Crystal & Space group & System & Functional & Remark & Result \\
\hline
ordered Si$_{0.5}$Ge$_{0.5}$S$_{2}$ & #82 & (100) biaxial strain, ε = -2% & HSE06+BSE & - & binding energy of the first direct exciton 0.491 eV; lowest optically allowed excitonic transition energy 3.391 eV; RI at 589 nm (incl. excitons) 2.518 \\
K$_{2}$SrCeO$_{4}$ & #10 & - & r2SCAN & - & Sr-site V$_{zz}$ 9.72 ×10²¹ V/m²; electric field gradient asymmetry η at the strontium nucleus 0.64; absolute value of the nuclear quadrupole coupling constant of strontium 71.7 MHz; frequency of the uppermost Sr NQR line 11.6 MHz; Ce-site V$_{zz}$ 21.2 ×10²¹ V/m²; electric field gradient asymmetry η at the cerium nucleus 0.30 \\
Ca2Pd4SnGe3 & P-4m2 & - & r2SCAN & - & Ca-site V$_{zz}$ 0.76 ×10²¹ V/m²; electric field gradient asymmetry η at the calcium nucleus 0.34; absolute value of the nuclear quadrupole coupling constant of calcium 0.755 MHz; frequency of the uppermost Ca NQR line 0.160 MHz; Sn-site V$_{zz}$ -16.3 ×10²¹ V/m²; electric field gradient asymmetry η at the tin nucleus 0.00 \\
ordered CdSe$_{0.8}$Te$_{0.2}$ & #87 & - & SevenNet-l3i5 (machine-learned potential) & - & C$_{44}$ 23.74 GPa; highest Gamma-point phonon wavenumber of the calculated cell 153.4 1/cm; polycrystalline Poisson's ratio ν (Hill average) 0.317; longitudinal wave velocity of the polycrystalline aggregate 3.723 km/s; transverse acoustic velocity v$_{T}$ in polycrystalline form 1.927 km/s; Debye temperature from elastic wave velocities 220.3 K \\
Sr$_{5}$Mg$_{3}$ & #193 & - & r2SCAN & - & net magnetization 0.00 Bohr magnetons per atom \\
monoclinic Al$_{2}$O$_{3}$ (100) on an Ag (100) substrate & - & - & r2SCAN+rVV10 & an idealized interface; this method failed its lab check & clamped-ion inverse interface capacitance 2.2 m²/F; clamped-ion equivalent oxide thickness change ΔEOT 0.7 Å \\
RuIr8 & I4/mmm & -1.5% uniaxial strain along [100] & r2SCAN & - & c-axis lattice parameter 3.865 Å; ρ$_{calc}$ 21.46 g/cc; mean NN distance 2.666 Å; distance from ruthenium to the closest atom in its first coordination shell 2.668 Å; first-shell Ru bond distance (max.) 2.708 Å; strain averaged over the two transverse directions 0.344 % \\
Tm2Ni3Si5 & Ibam & - & r2SCAN & - & 5d-projected local density of states at the Fermi level per eV per thulium atom 0.28; 3d-projected local density of states at the Fermi level per eV per nickel atom 0.25; 3p-projected local density of states at the Fermi level per eV per silicon atom 0.17 \\